{"formula": "V₂O₃(SeO₄)₂", "sg": "C2/c", "xc": "r2SCAN with HSE06 band edges", "n-type doping limit (E_CBM − EF) [eV]": 0.60}